DFT results

DFT-r2SCAN run on monoclinic NiCu4Al5 [C2/m] finished: elastic constant C11 = 239 GPa, elastic constant C12 = 70.7 GPa, elastic constant C13 = 77.5 GPa, elastic constant C22 = 261 GPa, elastic constant C23 = 86.3 GPa, elastic constant C33 = 242 GPa
DFT-r2SCAN run on hexagonal La3NiGa3Ge2 [P-62m] finished: principal component of the electric field gradient at the germanium site = -15.6 ×10²¹ V/m², (Vxx − Vyy)/Vzz at the Ge site = 0.00, absolute value of eQV_zz/h at the germanium nucleus = 73.9 MHz, position of the highest-frequency peak in the germanium NQR spectrum = 12.3 MHz